Calculated properties

Crystal & Symmetry & Functional & Result \\
\hline
NaSr6O6(O2) & P2_1/m & DFT-r2SCAN & volume of the unit cell 491.1 Å³; number of atoms in the cell 30; volume per atom 16.37 Å³ \\
TlCuMnS2 & Cc & DFT-r2SCAN & volume of the unit cell (Z = 4) 439.0 Å³ \\
Mg5Cd & P-62m & PET-MAD-S 1.6 (machine-learned potential) & volume of the unit cell (Z = 1) 131.3 Å³; volume per atom 21.88 Å³ \\
Na4PbSb2 & R-3m & r2SCAN+rVV10 & volume of the unit cell (hexagonal axes) 597.4 Å³; number of formula units Z 3 \\